Calculated properties

When ordered CdTe₀.₇₅Se₀.₂₅ [Pmm2, orthorhombic] is calculated with HSE06 with spin-orbit coupling where it matters, at 300 K, the conduction-band DOS effective mass from HSE06 is 0.10 m₀.